First-principles data

| formula | symmetry | case | theory | remark | result |
|---|---|---|---|---|---|
| amorphous In68Sn26W6 oxide | - | - | r²SCAN+rVV10 | a learned potential made the glass | harmonic specific heat at 100 K 0.160 kJ/(kg K); harmonic specific heat at 150 K 0.232 kJ/(kg K); harmonic specific heat at 200 K 0.288 kJ/(kg K); harmonic specific heat at 250 K 0.328 kJ/(kg K); harmonic specific heat at 300 K 0.358 kJ/(kg K); harmonic specific heat at 400 K 0.395 kJ/(kg K) |
| non-crystalline Si40N40O20 | - | iron on the silicon site, averaged over sites | DFT-HSE06 | this method missed its lab check in oxides; a learned potential made the glass | ε_vert(0→-1) − E_VBM 1.94 eV; vertical defect level below E_c, charge state 0 to -1 2.84 eV; ε_vert(-1→-2) − E_VBM 4.18 eV; vertical defect level below E_c, charge state -1 to -2 0.50 eV; ε_vert(-2→-1) − E_VBM 2.18 eV; vertical defect level below E_c, charge state -2 to -1 2.50 eV |
| Na3As-type Li3P | - | lithium-site vacancy, 4f site at (1/3, 2/3, 0.58) | r²SCAN with HSE06 band edges | - | E(-1/0) - E_VBM 0.13 eV; E_CBM - E(-1/0) 1.17 eV |
| LaSi4Sr | I-4m2, #119 | - | DFT-r2SCAN | metallic, and in good metals electrons carry most of the heat | electronic thermal conductivity from the Wiedemann–Franz law at 300 K 26 W m⁻¹ K⁻¹; B/G ratio 1.47; longitudinal wave velocity 5.65 km s⁻¹; v_t 3.37 km s⁻¹; Debye-averaged speed of sound 3.73 km s⁻¹; Debye characteristic temperature 394 K; glass limit of κ_lat 0.87 W m⁻¹ K⁻¹ |
| low clinoenstatite MgO3Si | - | electrons | HSE06 with spin–orbit coupling | - | S (600 K, doping 1e+18 cm⁻³) -476 μV K⁻¹; S (600 K, doping 1e+19 cm⁻³) -281 μV K⁻¹; S (600 K, doping 1e+20 cm⁻³) -111 μV K⁻¹ |
| Cl6NaPaTl | P-31c, #163 | - | r²SCAN+rVV10 | - | V_zz(Cl) 3.21 ×10²¹ V/m²; EFG asymmetry parameter η at the Cl site 0.71; Cl NQCC (absolute value) 6.35 MHz; highest NQR transition frequency for Cl 3.43 MHz |
| Br4Li2Mg | Cmmm, #65 | sheared by +2.25% between the [100] and [001] axes | DFT-r2SCAN | - | computed smallest direct gap 5.408 eV |
| paraelectric LiNbO3 | R-3c | - | DFT-r2SCAN | has imaginary modes | most imaginary phonon frequency -215 cm^-1; largest phonon frequency in the Brillouin zone 883 cm^-1 |